According to r2SCAN, the (111) surface of Co20Al3B6 (Fm-3m) (ending in Co over Co6Al) has an E_vac − E_F of 4.78 eV.

According to HSE06+D3, CFN (No. 107) (external pressure of 2 GPa) has a strong-absorption edge at α = 10 × 10⁴ cm⁻¹ of 8.998 eV, a 589 nm reflectivity of 3.866 %, a refractive index n (λ = 589 nm) of 1.490, an absorption index k at 589 nm of 0.000, a refractive index n (λ = 193 nm) of 1.640 and an absorption index k at 193 nm of 0.000.

According to HSE06, the (1 3 0) surface of CaTi2O4-type Cr2MgO4 (terminated by O over Mg, from the bulk band edges) has a surface EA of 1.13 eV.

According to r2SCAN, the 119Sn Mössbauer spectrum of SnPdSr (No. 12) has a Sn isomer shift relative to CaSnO3 or SnO2 of 1.96 mm/s, a ΔE_Q(Sn) of -1.49 mm/s, a V_zz(Sn) of 15.7 ×10²¹ V/m² and a Sn-site field-gradient asymmetry parameter of 0.96.

According to r2SCAN+U, WCoMg2O6 (No. 146) has a C11 of 278 GPa, a C12 of 122 GPa, a C13 of 86.1 GPa, a C33 of 252 GPa, a C44 of 58.8 GPa and a C14 of 18.6 GPa.

At the r2SCAN level, SnCs (No. 142) shows a splitting of the top two valence bands of 0.13 eV.

At the r2SCAN level, ZnZr2As (No. 11) shows an arsenic 4p occupation number per atom of 3.9 and a centre of gravity of the occupied As 4p states with respect to the Fermi energy of -4.18 eV.

According to r2SCAN, Heusler TiFe2Si has a Fröhlich effective mass for holes of 0.57 m_e and a Frohlich mass (electron) of 2.1 m_e.

At the r2SCAN with HSE06 band edges level, Li on Mg's site in BaMg(CO3)2 (R-3c) (in the growth that favours it most) (remark: further charges may be stable) shows a formation energy in the 0 charge state with the Fermi level at the valence band maximum of 1.12 eV and a formation energy in the -1 charge state with the Fermi level at the valence band maximum of 2.44 eV.

According to PBEsol+D4, NS (No. 14) (external pressure of 6 GPa) (remark: doubtful: a label or description may not fit the structure that was computed) has a lowest ω_opt(Γ) (< 0 if imaginary) of 134.1 cm^-1.

At the r2SCAN level, Pd4MnBa2As3 (No. 115) shows a Ba 5d PDOS at E_F (states/eV/Ba atom) of 0.43, a Mn 3d PDOS at E_F (states/eV/Mn atom) of 0.17, a Pd 4d PDOS at E_F (states/eV/Pd atom) of 0.40, an As 4s PDOS at E_F (states/eV/As atom) of 0.032 and an As 4p PDOS at E_F (states/eV/As atom) of 0.61.

According to r2SCAN, Te_Ga (3-fold site) in Ga3Fe (No. 136) (1 of 24 replaced) (remark: doubtful) has a net magnetic moment of the simulation cell (spin only) of 1 μB and a largest single-site spin moment (m_max) of 0.892 μB.

At the r2SCAN level, AlWO4 (No. 65) (uniaxial strain ε = -3% along [001]) shows a near-Fermi-level density of states (DOS, window half-width ≈ 0.2 eV) of 0.156 states/eV per atom, a strain energy per atom of 11.85 meV atom⁻¹ and a tension-positive uniaxial stress of -13.07 GPa.

According to r2SCAN, CoMn3TaTi (No. 186) (spin polarization neglected) has a density ρ of 10.07 g/cc, a cohesive energy (E_coh) of 4.53 eV atom⁻¹ and a total DOS at the Fermi energy of 1.161 per eV per atom.

According to r2SCAN, GaMn2AgTe4 (No. 121) (same cell size and shape as AgCd2GaTe4) has a calculated energy gap of 0.24 eV.

At the HSE06 level, Tb2Li3SbS6 (No. 12) (remark: 4f levels left out) shows a calculated direct gap E_g^dir of 2.97 eV, a calculated band-gap energy (incl. SOC) of 2.56 eV and a calculated smallest direct gap including spin–orbit coupling (SOC) of 2.96 eV.

At the r2SCAN level, ScHf3Zr4N8 (R-3m) shows a V_zz(Sc) of 0.26 ×10²¹ V/m², a Sc-site field-gradient asymmetry parameter of 0.00, an absolute value of the nuclear quadrupole coupling constant of scandium of 1.39 MHz, a highest ν_NQR(Sc) of 0.298 MHz, a V_zz(Hf) of 2.09 ×10²¹ V/m² and a Hf-site field-gradient asymmetry parameter of 0.46.

At the r2SCAN level, Ba7Ca2Mn5O20 (R-3m) shows a density ρ of 5.42 g/cc, a formation energy with respect to competing phases of -11 meV atom⁻¹ and a cohesive energy (E_coh) of 5.39 eV atom⁻¹.

At the r2SCAN level, ZnTiLaGe2 (No. 119) shows a V/N of 20.3 A^3/atom.

At the r2SCAN level, TiZrGe (P4/nmm) shows a near-Fermi-level density of states (DOS, window half-width ≈ 0.4 eV) of 0.835 states/eV per atom and a highest Γ-point phonon frequency of the simulation cell of 272.4 cm^-1.

At the r2SCAN level, Ir7Mg4Ge6 (No. 229) shows a G-modulus of 83.2 GPa, a modulus of elasticity of 216 GPa, a lateral contraction ratio ν of 0.30, a density ρ of 11.8 g/cc, a B of 178 GPa and an elastic anisotropy (universal index) of 0.16.

At the r2SCAN+rVV10 level, CrSc3K3Te8 (No. 166) shows a DOS(E_F) of 0.15 per eV per atom.

At the LAK level, Rh3Nb (No. 221) shows a heat of formation of -0.53 eV atom⁻¹.

According to r2SCAN + spin-orbit coupling, p-type conduction in InBiBa2O6 (No. 225) (remark: The undoped crystal's own electrons and holes change the coefficient by 10 μV/K or more up to 10¹⁹ per cm³ at 300 K, up to 10²⁰ at 600 K and up to 10²¹ at 900 K, and the second set's often at heavier doping and lower temperature too. Those values, of which some even have their sign reversed, hang on the gap, and on giving electrons and holes the same relaxation time. r2SCAN usually makes a gap too narrow. HSE06 gives these bands a gap of 0.89 eV) has a thermopower at 900 K for a doping level of 1e+18 cm⁻³ of -73 μV K⁻¹, a thermopower at 900 K for a doping level of 1e+19 cm⁻³ of -66 μV K⁻¹, a thermopower at 900 K for a doping level of 1e+20 cm⁻³ of 35 μV K⁻¹ and a thermopower at 900 K for a doping level of 1e+21 cm⁻³ of 252 μV K⁻¹.

At the r2SCAN with HSE06 band edges level, Sr vacancy in SrMg3SiN4 (I41/a) (remark: further charges may be stable) shows a (2−/−) charge transition level above the VBM of 0.96 eV and a (2−/−) charge transition level below the CBM of 2.80 eV.

At the G₀W₀@r2SCAN (with r2SCAN's spin-orbit coupling added) level, Zn4MgTe5 (No. 82) shows a calculated minimum direct band gap (G0W0+SOC) of 2.48 eV and a lowest direct bandgap relative to the fundamental bandgap (one-shot GW with spin-orbit interaction) of 0.00 eV.

According to r2SCAN+rVV10, glassy Si-Al-O-N (cation ratio Si:Al = 66:34, N/(N+O) = 0.4) (remark: a learned potential made the glass) has an isochoric specific heat capacity from harmonic phonons at 500 K of 0.978 J g⁻¹ K⁻¹ and an isochoric specific heat capacity from harmonic phonons at 600 K of 1.04 J g⁻¹ K⁻¹.

According to r2SCAN, the 193Ir Mössbauer spectrum of Ir3RuLa2Ge4 (No. 115) has a mean isomer shift δ with respect to metallic iridium of 0.38 mm/s.

According to r2SCAN+rVV10 shifted to the HSE06 gap, C11H17Cl3O4 (No. 4) has a principal refractive index at 589 nm (33° from a) of 1.57, a refractive index (589 nm, 29° from c) of 1.65 and an index of refraction for b-polarized light (589 nm) of 1.66.

At the r2SCAN+rVV10 level, Co2LaAs3 (No. 139) (remark: the magnetic order is undecided) shows a largest atomic magnetic moment of 0.94 μB, a μ_0M_s of 0.00 T, a magnitude of the spin polarisation of the Fermi-level density of states of 0.00 % and a lowest energy among non-FM spin configurations, referenced to FM of -3 meV per magnetic atom.

At the r2SCAN level, O_N (next to 6 Hf) in ZrHf3N2 (No. 164) (1 of 12 replaced) shows a substitution energy of -1.44 eV.

At the DD-RSH-CAM with spin-orbit coupling level, CdCa2Sb2 (No. 62) shows an offset of the lowest direct gap above the band gap calculated with DD-RSH-CAM of 0.00 eV.